Computed values

formula	space group	system	method	result
V2Be3Si	Cmcm	-	PBEsol, harmonic	ratio of the lowest phonon gap's upper edge to its lower (1 if there is no gap) by PBEsol 1.12; zero-point energy by PBEsol 77.0 meV per atom; vibrational entropy at 298 K by PBEsol 82.2 J/(mol K); harmonic heat capacity at 298 K by PBEsol 107.4 J/(mol K)
HfCu2Tl2Te4	P4_2/mcm	element: Tl	PBEsol, harmonic	ratio of the lowest phonon gap's upper edge to its lower (1 if there is no gap) by PBEsol 1.08; zero-point energy by PBEsol 17.4 meV per atom; vibrational entropy at 298 K by PBEsol 460.8 J/(mol K); mean frequency of Tl's vibrations by PBEsol 33 cm⁻¹; mean force constant of Tl by PBEsol 15 N/m; root-mean-square displacement of Tl along one axis at 0 K by PBEsol 0.0533 Å
TaLiB4	P6/mmm	-	PBEsol, harmonic	ratio of the lowest phonon gap's upper edge to its lower (1 if there is no gap) by PBEsol 1.25; zero-point energy by PBEsol 94.6 meV per atom; vibrational entropy at 298 K by PBEsol 73.2 J/(mol K)
La3B2N3	P2/m	-	PBEsol, harmonic	ratio of the lowest phonon gap's upper edge to its lower (1 if there is no gap) by PBEsol 1.24; zero-point energy by PBEsol 73.8 meV per atom; vibrational entropy at 298 K by PBEsol 180.8 J/(mol K)